{"formula": "Au6Ag5Ge", "sg": "Immm", "case": "(001) surface, 18.3 Å film", "xc": "DFT (PBEsol)", "work function [eV]": 4.73}